Within r2SCAN, amorphous SiO2/largely crystalline HfO2 with an oxide layer of 50% Nd and 50% W (remark: a learned potential made the glass) is found to have a threshold voltage shift ΔV$_{th}$ of -0.322 V, a thickness gain of 3.539 Å and an E$_{form}$ per cation w.r.t. crystalline oxide of -0.326 eV.